Simulation summary

compound; space group; theory; αc (300 K, MLIP) [10⁻⁶/K]
Mg1 N3 Ni3 Sr2; Amm2; a learned potential, quasi-harmonic to first order, on a structure that the potential relaxed and DFT didn't; 10.9
Mg1 Rh1 Sn1; F-43m; a learned potential, quasi-harmonic to first order, on a structure that the potential relaxed and DFT didn't; 10.3